Simulation summary

Compound & Symmetry & Functional & N(E$_F$) with SOC [per eV per atom] \\
\hline
Ba$_2$Rh$_2$Sn$_2$N & C2/m & DFT (r2SCAN) & 0.57 \\
Ca$_2$RhAuN & P4/mmm & DFT (r2SCAN) & 0.35 \\
ScInSn$_2$ & P4/mmm & DFT (r2SCAN) & 0.53 \\
AgAu$_4$ & Immm & DFT (r2SCAN) & 0.26 \\